Calculated properties

compound & space group & case & method & remark & result \\
\hline
CdN$_8$Na$_4$U$_3$ & R$\bar{3}$m & U$_\text{Cd}$, assuming phase equilibrium with the bulk decomposition products & r2SCAN with HSE06 band edges & Its formation energy is below zero at every Fermi level, so either the crystal takes up this defect in bulk, or a competing phase that would limit it isn't listed & energy of formation for net charge +4 with the electron chemical potential at the VBM -4.51 eV; energy of formation for net charge +3 with the electron chemical potential at the VBM -3.96 eV; energy of formation for net charge +1 with the electron chemical potential at the VBM -1.81 eV; energy of formation for net charge 0 with the electron chemical potential at the VBM -0.68 eV \\
Ir$_4$SiSn$_3$ & Pm & - & r²SCAN & - & colour parameter L* 76; a* (CIELAB colour) 1; colour coordinate b* 3; chroma in the CIE L*a*b* colour space 3 \\
LaMn$_2$Si$_2$ & I4/mmm & - & r²SCAN & - & rigidity modulus 67.8 GPa; elastic modulus (E) 161 GPa; lateral contraction ratio ν 0.19; D$_{calc}$ 5.48 g cm⁻³; bulk modulus of elasticity 86.8 GPa; universal elastic anisotropy index 0.13 \\
Fe$_4$Ge & I4/m & - & r²SCAN & - & log-log slope of magnetic moment versus volume 0.71 \\
R3m MoS2(0001) on Pm-3m KMgF3(100) & - & - & r2SCAN+rVV10 & - & interfacial work of separation 0.362 J m-2; minimum atom–atom distance between film and substrate 2.90 angstrom; interfacial dipole shift -0.312 eV \\
BRu$_3$Sc & Pm$\bar{3}$m & - & r²SCAN & - & volume 13.8 Å^3/atom \\
CaCu$_2$S$_4$Si & I$\bar{4}$2m & Co$_\text{Cu}$, site fraction 1/8 & mBEEF & - & net spin magnetisation per cell 2 Bohr magnetons; maximum local spin moment 1.816 Bohr magnetons \\
C$_{14}$H$_{12}$B$_2$F$_8$N$_2$O$_2$ & P2$_1$/c & - & r2SCAN+rVV10 & - & E above hull 220 meV atom⁻¹; cohesive energy 5.17 eV atom⁻¹; D$_{calc}$ 1.80 g cm⁻³ \\
AgGa$_3$La & I4mm & - & r²SCAN & - & La-site V$_{zz}$ 5.21 ×10²¹ V/m²; EFG asymmetry (La) 0.00; magnitude of the La quadrupole coupling constant 26.0 MHz; highest zero-field quadrupole resonance frequency of the La nuclei 5.57 MHz; Ag-site V$_{zz}$ -2.07 ×10²¹ V/m²; EFG asymmetry (Ag) 0.00 \\
CuHf$_2$LaN$_4$ & Cmcm & Hf$_\text{La}$ & r2SCAN with HSE06 band edges & further charges may be stable & (0/+1) CTL above the VBM 1.00 eV; (0/+1) CTL below the CBM 0.00 eV \\
Ge$_7$Sc$_3$ & Cmmm & - & r²SCAN & - & B$_0$ 86 GPa \\
CuFS$_2$ & C222$_1$ & 300 K & r2SCAN+rVV10 & - & third-order force as a percentage of the second-order force for classical thermal displacements 19; percent of heat-carrying phonon scattering due to four-phonon processes 31; percent of lattice heat conduction due to interband phonon tunneling 13 \\